DFT results

Task: estimate the r2SCAN+rVV10 result for Ni2TaTe3 [P21/m].
Answer: cell volume V (Z = 2) 273.2 Å³

Task: estimate the DFT-PBEsol result for Au3Sn intermetallic [Fm-3m, cubic].
Answer: cell volume V (16 atoms) 301.8 Å³

Task: estimate the r2SCAN+rVV10 result for YNi2Ga2 intermetallic [P4/nmm, tetragonal].
Answer: cell volume V 158.3 Å³, number of formula units Z 2 and volume per atom 15.83 Å³

Task: estimate the DFT-r2SCAN result for HgPbSn2Te4 [P2/m].
Answer: cell volume V 255.2 Å³ and number of atoms in the cell 8

Task: estimate the r2SCAN+U result for Ca(VO)2(PO4)2 [Fdd2, orthorhombic].
Answer: cell volume V (Z = 8) 1331 Å³

Task: estimate the rigid-ion Morse (force field) result for aluminum oxide (Al2O3) [R3m, rhombohedral].
Answer: cell volume V (hexagonal axes) 131.8 Å³ and number of formula units Z 3

Q: What does DFT (LDA) give for AgIF6 [Fm-3m, cubic]?
A: The cell volume V (32 atoms) is 642.3 Å³ and the volume per atom is 20.07 Å³.

Q: What does DFT-PBEsol give for manganese zirconium oxide (MnZrO3) [R3c, rhombohedral]?
A: The cell volume V (hexagonal axes, Z = 6) is 355.8 Å³.